Computed values

La8InGa2 in C2/m
functional: DFT (r2SCAN)
interband ε_2 at 0.5 eV: 78
interband ε_2 at 0.75 eV: 61
interband ε_2 at 1 eV: 48
interband ε_2 at 1.25 eV: 39
interband ε_2 at 1.5 eV: 34
interband ε_2 at 2 eV: 25